r2SCAN+U predicts that tetragonal CoGaNiO4 [P4122] has an isochoric heat capacity (50 K) of 9.1 J/(mol K), an isochoric heat capacity (100 K) of 37.8 J/(mol K), an isochoric heat capacity (200 K) of 93.1 J/(mol K), an isochoric heat capacity (298 K) of 125.3 J/(mol K), an isochoric heat capacity (600 K) of 159.6 J/(mol K) and an isochoric heat capacity (1000 K) of 168.7 J/(mol K).
r2SCAN+rVV10 predicts that hexagonal CoK6S4 [P63mc] has an isochoric heat capacity (50 K) of 94 J/(mol K), an isochoric heat capacity (100 K) of 189 J/(mol K), an isochoric heat capacity (200 K) of 246 J/(mol K), an isochoric heat capacity (298 K) of 262 J/(mol K), an isochoric heat capacity (600 K) of 271 J/(mol K) and an isochoric heat capacity (1000 K) of 273 J/(mol K).
DFT (r2SCAN) predicts that monoclinic AsCl2Pr3S5 [Cc] has an isochoric heat capacity (50 K) of 80 J/(mol K), an isochoric heat capacity (100 K) of 166 J/(mol K), an isochoric heat capacity (200 K) of 234 J/(mol K), an isochoric heat capacity (298 K) of 255 J/(mol K), an isochoric heat capacity (600 K) of 270 J/(mol K) and an isochoric heat capacity (1000 K) of 273 J/(mol K).
r2SCAN+U gives rhombohedral GeMnNi2O6 [R3] an isochoric heat capacity (50 K) of 11 J/(mol K), an isochoric heat capacity (100 K) of 53 J/(mol K), an isochoric heat capacity (200 K) of 136 J/(mol K), an isochoric heat capacity (298 K) of 182 J/(mol K), an isochoric heat capacity (600 K) of 229 J/(mol K) and an isochoric heat capacity (1000 K) of 242 J/(mol K).
DFT (r2SCAN) predicts that hexagonal calcium zinc oxysulfide (CaZnOS) [P63mc] has an isochoric heat capacity (50 K) of 18.0 J/(mol K), an isochoric heat capacity (100 K) of 44.8 J/(mol K), an isochoric heat capacity (200 K) of 74.8 J/(mol K), an isochoric heat capacity (298 K) of 86.4 J/(mol K), an isochoric heat capacity (600 K) of 96.0 J/(mol K) and an isochoric heat capacity (1000 K) of 98.4 J/(mol K).
r2SCAN+rVV10 gives monoclinic (C6H8N4)I2 [C2/m] an isochoric heat capacity (50 K) of 74 J/(mol K), an isochoric heat capacity (100 K) of 108 J/(mol K), an isochoric heat capacity (200 K) of 152 J/(mol K), an isochoric heat capacity (298 K) of 200 J/(mol K), an isochoric heat capacity (600 K) of 318 J/(mol K) and an isochoric heat capacity (1000 K) of 394 J/(mol K).
r2SCAN+U predicts that FeTiO3 [Cc] has an isochoric heat capacity (50 K) of 9.0 J/(mol K), an isochoric heat capacity (100 K) of 34.5 J/(mol K), an isochoric heat capacity (200 K) of 75.5 J/(mol K), an isochoric heat capacity (298 K) of 96.0 J/(mol K), an isochoric heat capacity (600 K) of 116.0 J/(mol K) and an isochoric heat capacity (1000 K) of 121.5 J/(mol K). When FeTiO3 (ilmenite, R-3) is measured, the heat capacity is 99.5 J/(mol K) (298 K).
DFT (r2SCAN) gives L12 TiIr3 [Pm-3m] an isochoric heat capacity (50 K) of 25.6 J/(mol K), an isochoric heat capacity (100 K) of 64.0 J/(mol K), an isochoric heat capacity (200 K) of 88.4 J/(mol K), an isochoric heat capacity (298 K) of 94.4 J/(mol K), an isochoric heat capacity (600 K) of 98.4 J/(mol K) and an isochoric heat capacity (1000 K) of 99.2 J/(mol K).
DFT (r2SCAN) predicts that tetragonal BLiSi2 [P42/nmc] has an isochoric heat capacity (50 K) of 3.2 J/(mol K), an isochoric heat capacity (100 K) of 21.2 J/(mol K), an isochoric heat capacity (200 K) of 55.2 J/(mol K), an isochoric heat capacity (298 K) of 73.6 J/(mol K), an isochoric heat capacity (600 K) of 91.6 J/(mol K) and an isochoric heat capacity (1000 K) of 96.8 J/(mol K).
r2SCAN+rVV10 predicts that rhombohedral S8Sb3Ti [R-3m] has an isochoric heat capacity (50 K) of 71 J/(mol K), an isochoric heat capacity (100 K) of 164 J/(mol K), an isochoric heat capacity (200 K) of 250 J/(mol K), an isochoric heat capacity (298 K) of 275 J/(mol K), an isochoric heat capacity (600 K) of 293 J/(mol K) and an isochoric heat capacity (1000 K) of 298 J/(mol K).
DFT (r2SCAN) gives tetragonal Hf2N2O [I4/mmm] an isochoric heat capacity (50 K) of 18.0 J/(mol K), an isochoric heat capacity (100 K) of 44.5 J/(mol K), an isochoric heat capacity (200 K) of 75.5 J/(mol K), an isochoric heat capacity (298 K) of 93.5 J/(mol K), an isochoric heat capacity (600 K) of 114.5 J/(mol K) and an isochoric heat capacity (1000 K) of 120.5 J/(mol K).
DFT (r2SCAN) gives tetragonal Ba3O6Sc2 [I4/mmm] an isochoric heat capacity (50 K) of 55 J/(mol K), an isochoric heat capacity (100 K) of 122 J/(mol K), an isochoric heat capacity (200 K) of 199 J/(mol K), an isochoric heat capacity (298 K) of 233 J/(mol K), an isochoric heat capacity (600 K) of 262 J/(mol K) and an isochoric heat capacity (1000 K) of 270 J/(mol K).
DFT (r2SCAN) predicts that orthorhombic O5SiZn2 [Imm2] has an isochoric heat capacity (50 K) of 26.4 J/(mol K), an isochoric heat capacity (100 K) of 63.2 J/(mol K), an isochoric heat capacity (200 K) of 111.2 J/(mol K), an isochoric heat capacity (298 K) of 140.0 J/(mol K), an isochoric heat capacity (600 K) of 177.6 J/(mol K) and an isochoric heat capacity (1000 K) of 191.2 J/(mol K).
DFT (r2SCAN) gives orthorhombic InLa3O6 [Cmc21] an isochoric heat capacity (50 K) of 45 J/(mol K), an isochoric heat capacity (100 K) of 106 J/(mol K), an isochoric heat capacity (200 K) of 180 J/(mol K), an isochoric heat capacity (298 K) of 211 J/(mol K), an isochoric heat capacity (600 K) of 238 J/(mol K) and an isochoric heat capacity (1000 K) of 245 J/(mol K).
DFT (r2SCAN) predicts that hexagonal BeF4KLi [P63] has an isochoric heat capacity (50 K) of 35.0 J/(mol K), an isochoric heat capacity (100 K) of 69.3 J/(mol K), an isochoric heat capacity (200 K) of 109.9 J/(mol K), an isochoric heat capacity (298 K) of 133.7 J/(mol K), an isochoric heat capacity (600 K) of 161.0 J/(mol K) and an isochoric heat capacity (1000 K) of 169.4 J/(mol K).
r2SCAN+rVV10 gives monoclinic AsInTe3 [P21/m] an isochoric heat capacity (50 K) of 69.0 J/(mol K), an isochoric heat capacity (100 K) of 104.0 J/(mol K), an isochoric heat capacity (200 K) of 119.0 J/(mol K), an isochoric heat capacity (298 K) of 122.0 J/(mol K), an isochoric heat capacity (600 K) of 124.0 J/(mol K) and an isochoric heat capacity (1000 K) of 124.5 J/(mol K).
DFT (r2SCAN) gives Nb2O2F3 [C2/c] an isochoric heat capacity (50 K) of 16.8 J/(mol K), an isochoric heat capacity (100 K) of 56.7 J/(mol K), an isochoric heat capacity (200 K) of 114.1 J/(mol K), an isochoric heat capacity (298 K) of 140.0 J/(mol K), an isochoric heat capacity (600 K) of 164.5 J/(mol K) and an isochoric heat capacity (1000 K) of 170.8 J/(mol K).
r2SCAN+U gives Cr2(SO4)3 [R-3] an isochoric heat capacity (50 K) of 36 J/(mol K), an isochoric heat capacity (100 K) of 100 J/(mol K), an isochoric heat capacity (200 K) of 199 J/(mol K), an isochoric heat capacity (298 K) of 262 J/(mol K), an isochoric heat capacity (600 K) of 357 J/(mol K) and an isochoric heat capacity (1000 K) of 396 J/(mol K). When Cr2(SO4)3 (R-3) is measured, the heat capacity is 67.4 cal/(mol K) (single crystal, 273 to 373 K, constant value given for the temperature range).
DFT (r2SCAN) gives trigonal Ag2CaP2Sr [P-3m1] an isochoric heat capacity (50 K) of 55.2 J/(mol K), an isochoric heat capacity (100 K) of 102.6 J/(mol K), an isochoric heat capacity (200 K) of 133.2 J/(mol K), an isochoric heat capacity (298 K) of 141.6 J/(mol K), an isochoric heat capacity (600 K) of 147.6 J/(mol K) and an isochoric heat capacity (1000 K) of 148.8 J/(mol K).
r2SCAN+U gives orthorhombic beryllium chromite (BeCr2O4) [Pnma] an isochoric heat capacity (50 K) of 4.2 J/(mol K), an isochoric heat capacity (100 K) of 23.8 J/(mol K), an isochoric heat capacity (200 K) of 76.3 J/(mol K), an isochoric heat capacity (298 K) of 112.7 J/(mol K), an isochoric heat capacity (600 K) of 154.0 J/(mol K) and an isochoric heat capacity (1000 K) of 166.6 J/(mol K).
DFT (r2SCAN) gives hexagonal Dy3FeGaS7 [P63] an isochoric heat capacity (50 K) of 78 J/(mol K), an isochoric heat capacity (100 K) of 168 J/(mol K), an isochoric heat capacity (200 K) of 248 J/(mol K), an isochoric heat capacity (298 K) of 275 J/(mol K), an isochoric heat capacity (600 K) of 293 J/(mol K) and an isochoric heat capacity (1000 K) of 296 J/(mol K).
DFT (r2SCAN) predicts that tetragonal Ir5Sb5Ta4 [I-4] has an isochoric heat capacity (50 K) of 104 J/(mol K), an isochoric heat capacity (100 K) of 235 J/(mol K), an isochoric heat capacity (200 K) of 314 J/(mol K), an isochoric heat capacity (298 K) of 333 J/(mol K), an isochoric heat capacity (600 K) of 344 J/(mol K) and an isochoric heat capacity (1000 K) of 347 J/(mol K).
r2SCAN+U+rVV10 gives NiMn2O8 [P-3] an isochoric heat capacity (50 K) of 37 J/(mol K), an isochoric heat capacity (100 K) of 89 J/(mol K), an isochoric heat capacity (200 K) of 155 J/(mol K), an isochoric heat capacity (298 K) of 192 J/(mol K), an isochoric heat capacity (600 K) of 243 J/(mol K) and an isochoric heat capacity (1000 K) of 262 J/(mol K).
DFT (r2SCAN) predicts that orthorhombic Cl4H2O2Rb2Se [Cmc21] has an isochoric heat capacity (50 K) of 102 J/(mol K), an isochoric heat capacity (100 K) of 168 J/(mol K), an isochoric heat capacity (200 K) of 214 J/(mol K), an isochoric heat capacity (298 K) of 230 J/(mol K), an isochoric heat capacity (600 K) of 246 J/(mol K) and an isochoric heat capacity (1000 K) of 254 J/(mol K).
r2SCAN+rVV10 predicts that orthorhombic Cl5NaSn2 [Pnnm] has an isochoric heat capacity (50 K) of 85.6 J/(mol K), an isochoric heat capacity (100 K) of 146.4 J/(mol K), an isochoric heat capacity (200 K) of 182.4 J/(mol K), an isochoric heat capacity (298 K) of 191.2 J/(mol K), an isochoric heat capacity (600 K) of 197.6 J/(mol K) and an isochoric heat capacity (1000 K) of 199.2 J/(mol K).
r2SCAN+U gives monoclinic O6Ti2W [C2/m] an isochoric heat capacity (50 K) of 18.0 J/(mol K), an isochoric heat capacity (100 K) of 55.8 J/(mol K), an isochoric heat capacity (200 K) of 128.7 J/(mol K), an isochoric heat capacity (298 K) of 168.3 J/(mol K), an isochoric heat capacity (600 K) of 207.0 J/(mol K) and an isochoric heat capacity (1000 K) of 217.8 J/(mol K).
DFT (r2SCAN) gives SmZnPO [R-3m] an isochoric heat capacity (50 K) of 21.2 J/(mol K), an isochoric heat capacity (100 K) of 48.0 J/(mol K), an isochoric heat capacity (200 K) of 76.8 J/(mol K), an isochoric heat capacity (298 K) of 87.6 J/(mol K), an isochoric heat capacity (600 K) of 96.4 J/(mol K) and an isochoric heat capacity (1000 K) of 98.4 J/(mol K).
r2SCAN+rVV10 predicts that monoclinic FOP [P21] has an isochoric heat capacity (50 K) of 15.3 J/(mol K), an isochoric heat capacity (100 K) of 26.1 J/(mol K), an isochoric heat capacity (200 K) of 41.7 J/(mol K), an isochoric heat capacity (298 K) of 52.5 J/(mol K), an isochoric heat capacity (600 K) of 66.9 J/(mol K) and an isochoric heat capacity (1000 K) of 71.7 J/(mol K).
r2SCAN+U predicts that Cu2NiGeO4 [P2/m] has an isochoric heat capacity (50 K) of 27.2 J/(mol K), an isochoric heat capacity (100 K) of 63.2 J/(mol K), an isochoric heat capacity (200 K) of 119.2 J/(mol K), an isochoric heat capacity (298 K) of 151.2 J/(mol K), an isochoric heat capacity (600 K) of 184.8 J/(mol K) and an isochoric heat capacity (1000 K) of 193.6 J/(mol K).
r2SCAN+rVV10 predicts that CdS [Pmmn] has an isochoric heat capacity (50 K) of 18.4 J/(mol K), an isochoric heat capacity (100 K) of 31.0 J/(mol K), an isochoric heat capacity (200 K) of 42.8 J/(mol K), an isochoric heat capacity (298 K) of 46.4 J/(mol K), an isochoric heat capacity (600 K) of 49.0 J/(mol K) and an isochoric heat capacity (1000 K) of 49.6 J/(mol K). As measured, CdS (P63mc) has a heat capacity of 47.6 J/(mol K) (300 K).
DFT (r2SCAN) predicts that rhombohedral BiMg2O6Sc [R3] has an isochoric heat capacity (50 K) of 17 J/(mol K), an isochoric heat capacity (100 K) of 61 J/(mol K), an isochoric heat capacity (200 K) of 146 J/(mol K), an isochoric heat capacity (298 K) of 190 J/(mol K), an isochoric heat capacity (600 K) of 232 J/(mol K) and an isochoric heat capacity (1000 K) of 243 J/(mol K).
DFT (r2SCAN) gives hexagonal AlCa3Na3P4 [P63mc] an isochoric heat capacity (50 K) of 59 J/(mol K), an isochoric heat capacity (100 K) of 152 J/(mol K), an isochoric heat capacity (200 K) of 229 J/(mol K), an isochoric heat capacity (298 K) of 252 J/(mol K), an isochoric heat capacity (600 K) of 268 J/(mol K) and an isochoric heat capacity (1000 K) of 272 J/(mol K).